LiNbRhIn in F-43m
functional: r²SCAN shifted to the HSE06 gap
optical absorption coefficient for vertical transitions at a wavelength of 589 nm: 81 per μm
photovoltaic efficiency limit of a 0.5 μm film from direct optical transitions: 22.0 %

CrPSe in P213
functional: r²SCAN shifted to the HSE06 gap
optical absorption coefficient for vertical transitions at a wavelength of 589 nm: 1.2 per μm
photovoltaic efficiency limit of a 0.5 μm film from direct optical transitions: 17.4 %

TaRhCuGa in F-43m
functional: r²SCAN shifted to the HSE06 gap
optical absorption coefficient for vertical transitions at a wavelength of 589 nm: 85 per μm
photovoltaic efficiency limit of a 0.5 μm film from direct optical transitions: 3.9 %

NbIrSn in F-43m
functional: r²SCAN shifted to the HSE06 gap
optical absorption coefficient for vertical transitions at a wavelength of 589 nm: 9.5 per μm
photovoltaic efficiency limit of a 0.5 μm film from direct optical transitions: 17.4 %

Rb6SbO5Cl in F-43m
functional: r²SCAN+rVV10 shifted to the HSE06 gap
optical absorption coefficient for vertical transitions at a wavelength of 589 nm: 0.00 per μm
photovoltaic efficiency limit of a 0.5 μm film from direct optical transitions: 10.7 %